Simulation summary

When Sr<sub>4</sub>Se<sub>3</sub>O [Pm-3m, cubic] is calculated with PET-OMAD-S (machine-learned potential) (remark: doubtful: the cell and its end members may not have kept one structure), the energy of mixing from SrO and SrSe in the Fm-3m structure is 225.2 meV/atom.